{"compound": "Ca2Ir3PtSn4", "space_group": "P-4m2", "method": "r2SCAN", "convex hull distance ΔE_hull [meV per atom]": 75, "E_coh per atom [eV atom⁻¹]": 4.98, "DOS(E_F) [per eV per atom]": 0.55, "unrenormalized Sommerfeld coefficient γ_0 [mJ/(mol K²)]": 12.8, "theoretical density [g/cm³]": 10.25, "heat of formation with spin-orbit effects included [eV atom⁻¹]": -0.535}
{"compound": "Y3CoAu", "space_group": "C2/m", "method": "r2SCAN", "convex hull distance ΔE_hull [meV per atom]": 127, "E_coh per atom [eV atom⁻¹]": 4.45, "DOS(E_F) [per eV per atom]": 0.89, "unrenormalized Sommerfeld coefficient γ_0 [mJ/(mol K²)]": 10.45, "theoretical density [g/cm³]": 7.17, "heat of formation with spin-orbit effects included [eV atom⁻¹]": -0.358}
{"compound": "Pd9In2Ga", "space_group": "P4/mmm", "method": "r2SCAN", "convex hull distance ΔE_hull [meV per atom]": 43, "E_coh per atom [eV atom⁻¹]": 4.17, "DOS(E_F) [per eV per atom]": 0.76, "unrenormalized Sommerfeld coefficient γ_0 [mJ/(mol K²)]": 21.4, "theoretical density [g/cm³]": 11.19}
{"compound": "Ta4Mo", "space_group": "I4/m", "method": "r2SCAN", "convex hull distance ΔE_hull [meV per atom]": 0.0, "E_coh per atom [eV atom⁻¹]": 7.59, "DOS(E_F) [per eV per atom]": 1.02, "unrenormalized Sommerfeld coefficient γ_0 [mJ/(mol K²)]": 12.05, "theoretical density [g/cm³]": 15.53, "heat of formation with spin-orbit effects included [eV atom⁻¹]": -0.106}
{"compound": "Ca2Rh3PdSb4", "space_group": "P-4m2", "method": "r2SCAN", "convex hull distance ΔE_hull [meV per atom]": 62, "E_coh per atom [eV atom⁻¹]": 4.21, "DOS(E_F) [per eV per atom]": 0.51, "unrenormalized Sommerfeld coefficient γ_0 [mJ/(mol K²)]": 12.0, "theoretical density [g/cm³]": 7.54, "heat of formation with spin-orbit effects included [eV atom⁻¹]": -0.731}
{"compound": "La3Cu2Al7", "space_group": "R-3m", "method": "r2SCAN", "convex hull distance ΔE_hull [meV per atom]": 0.0, "E_coh per atom [eV atom⁻¹]": 4.24, "DOS(E_F) [per eV per atom]": 0.45, "unrenormalized Sommerfeld coefficient γ_0 [mJ/(mol K²)]": 12.8, "theoretical density [g/cm³]": 5.07}
{"compound": "Zr5CuIn3", "space_group": "P-62m", "method": "r2SCAN", "convex hull distance ΔE_hull [meV per atom]": 36, "E_coh per atom [eV atom⁻¹]": 4.73, "DOS(E_F) [per eV per atom]": 0.82, "unrenormalized Sommerfeld coefficient γ_0 [mJ/(mol K²)]": 17.37, "theoretical density [g/cm³]": 7.43}
{"compound": "ScAgZn2", "space_group": "Fm-3m", "method": "r2SCAN", "convex hull distance ΔE_hull [meV per atom]": 39, "E_coh per atom [eV atom⁻¹]": 2.74, "DOS(E_F) [per eV per atom]": 0.35, "unrenormalized Sommerfeld coefficient γ_0 [mJ/(mol K²)]": 3.36, "theoretical density [g/cm³]": 7.19}
{"compound": "BaSr2Ga2Ge2", "space_group": "Immm", "method": "r2SCAN", "convex hull distance ΔE_hull [meV per atom]": 3, "E_coh per atom [eV atom⁻¹]": 3.41, "DOS(E_F) [per eV per atom]": 0.27, "unrenormalized Sommerfeld coefficient γ_0 [mJ/(mol K²)]": 4.48, "theoretical density [g/cm³]": 4.93}
{"compound": "YbCo2Si2", "space_group": "I4/mmm", "method": "r2SCAN", "convex hull distance ΔE_hull [meV per atom]": 0.0, "E_coh per atom [eV atom⁻¹]": 4.84, "DOS(E_F) [per eV per atom]": 0.81, "unrenormalized Sommerfeld coefficient γ_0 [mJ/(mol K²)]": 9.50, "theoretical density [g/cm³]": 8.08, "heat of formation with spin-orbit effects included [eV atom⁻¹]": -0.691}
{"compound": "BaMgGa2Si", "space_group": "Imm2", "method": "r2SCAN", "convex hull distance ΔE_hull [meV per atom]": 56, "E_coh per atom [eV atom⁻¹]": 3.22, "DOS(E_F) [per eV per atom]": 0.20, "unrenormalized Sommerfeld coefficient γ_0 [mJ/(mol K²)]": 2.40, "theoretical density [g/cm³]": 4.75}
{"compound": "Ta2Al3", "space_group": "Fdd2", "experiment": "Ta2Al3 (phase not stated): formation enthalpy = -94.6 kJ/mol (298 K, Knudsen effusion mass spectrometry)", "method": "r2SCAN", "convex hull distance ΔE_hull [meV per atom]": 89, "E_coh per atom [eV atom⁻¹]": 5.59, "DOS(E_F) [per eV per atom]": 0.52, "unrenormalized Sommerfeld coefficient γ_0 [mJ/(mol K²)]": 6.10, "theoretical density [g/cm³]": 9.19, "heat of formation with spin-orbit effects included [eV atom⁻¹]": -0.258}
{"compound": "MnIrBr6", "space_group": "P-31m", "method": "r2SCAN+U+rVV10", "convex hull distance ΔE_hull [meV per atom]": 47, "DOS(E_F) [per eV per atom]": 0.52, "unrenormalized Sommerfeld coefficient γ_0 [mJ/(mol K²)]": 9.84, "theoretical density [g/cm³]": 5.41, "heat of formation with spin-orbit effects included [eV atom⁻¹]": -0.627}
{"compound": "ScAg4", "space_group": "I4/mmm", "method": "r2SCAN", "convex hull distance ΔE_hull [meV per atom]": 48, "E_coh per atom [eV atom⁻¹]": 3.24, "DOS(E_F) [per eV per atom]": 0.30, "unrenormalized Sommerfeld coefficient γ_0 [mJ/(mol K²)]": 3.50, "theoretical density [g/cm³]": 8.69}
{"compound": "Pu3Co", "space_group": "Cmcm", "experiment": "density = 14.76 g/cm³ (orthorhombic, X-ray density)", "method": "r2SCAN", "convex hull distance ΔE_hull [meV per atom]": 0.0, "E_coh per atom [eV atom⁻¹]": 3.64, "DOS(E_F) [per eV per atom]": 1.79, "unrenormalized Sommerfeld coefficient γ_0 [mJ/(mol K²)]": 16.92, "theoretical density [g/cm³]": 13.97, "heat of formation with spin-orbit effects included [eV atom⁻¹]": -0.038}
{"compound": "La2Ni4Ge3Sb", "space_group": "P-4m2", "method": "r2SCAN", "convex hull distance ΔE_hull [meV per atom]": 65, "E_coh per atom [eV atom⁻¹]": 4.74, "DOS(E_F) [per eV per atom]": 0.59, "unrenormalized Sommerfeld coefficient γ_0 [mJ/(mol K²)]": 13.8, "theoretical density [g/cm³]": 7.92, "heat of formation with spin-orbit effects included [eV atom⁻¹]": -0.679}
{"compound": "Ni2Pt8Ge", "space_group": "C2/m", "method": "r2SCAN", "convex hull distance ΔE_hull [meV per atom]": 83, "E_coh per atom [eV atom⁻¹]": 5.44, "DOS(E_F) [per eV per atom]": 0.74, "unrenormalized Sommerfeld coefficient γ_0 [mJ/(mol K²)]": 19.1, "theoretical density [g/cm³]": 18.07, "heat of formation with spin-orbit effects included [eV atom⁻¹]": -0.090}
{"compound": "Cu2AuAl", "space_group": "I4/mmm", "method": "r2SCAN", "convex hull distance ΔE_hull [meV per atom]": 0.0, "E_coh per atom [eV atom⁻¹]": 3.94, "DOS(E_F) [per eV per atom]": 0.27, "unrenormalized Sommerfeld coefficient γ_0 [mJ/(mol K²)]": 2.52, "theoretical density [g/cm³]": 10.72, "heat of formation with spin-orbit effects included [eV atom⁻¹]": -0.258}
{"compound": "TiTaFeRu", "space_group": "F-43m", "method": "r2SCAN", "convex hull distance ΔE_hull [meV per atom]": 82, "E_coh per atom [eV atom⁻¹]": 6.28, "DOS(E_F) [per eV per atom]": 0.44, "unrenormalized Sommerfeld coefficient γ_0 [mJ/(mol K²)]": 4.20, "theoretical density [g/cm³]": 10.99, "heat of formation with spin-orbit effects included [eV atom⁻¹]": -0.388}
{"compound": "Nb2Fe3Zn", "space_group": "R-3m", "method": "r2SCAN", "convex hull distance ΔE_hull [meV per atom]": 31, "E_coh per atom [eV atom⁻¹]": 4.77, "DOS(E_F) [per eV per atom]": 0.77, "unrenormalized Sommerfeld coefficient γ_0 [mJ/(mol K²)]": 10.92, "theoretical density [g/cm³]": 8.40}
{"compound": "V4Rh4Ir5", "space_group": "I4/m", "method": "r2SCAN", "convex hull distance ΔE_hull [meV per atom]": 64, "E_coh per atom [eV atom⁻¹]": 6.30, "DOS(E_F) [per eV per atom]": 0.83, "unrenormalized Sommerfeld coefficient γ_0 [mJ/(mol K²)]": 25.5, "theoretical density [g/cm³]": 14.67, "heat of formation with spin-orbit effects included [eV atom⁻¹]": -0.449}
{"compound": "Au5Sn", "space_group": "P-1", "experiment": "Au5Sn (ζ', hcp, R32): density = 17.08 g/cm³; Au5Sn (ζ′, hcp, R32): formation enthalpy = -34.8 kJ/mol", "method": "r2SCAN", "convex hull distance ΔE_hull [meV per atom]": 57, "E_coh per atom [eV atom⁻¹]": 3.38, "DOS(E_F) [per eV per atom]": 0.32, "unrenormalized Sommerfeld coefficient γ_0 [mJ/(mol K²)]": 4.56, "theoretical density [g/cm³]": 16.56, "heat of formation with spin-orbit effects included [eV atom⁻¹]": 0.021}
{"compound": "Ti3AlC4", "space_group": "Pm-3m", "method": "r2SCAN", "convex hull distance ΔE_hull [meV per atom]": 233, "E_coh per atom [eV atom⁻¹]": 6.56, "DOS(E_F) [per eV per atom]": 0.35, "unrenormalized Sommerfeld coefficient γ_0 [mJ/(mol K²)]": 6.64, "theoretical density [g/cm³]": 4.52}
{"compound": "Ni6CuB2", "space_group": "Immm", "method": "r2SCAN", "convex hull distance ΔE_hull [meV per atom]": 71, "E_coh per atom [eV atom⁻¹]": 5.05, "DOS(E_F) [per eV per atom]": 0.49, "unrenormalized Sommerfeld coefficient γ_0 [mJ/(mol K²)]": 10.35, "theoretical density [g/cm³]": 8.58}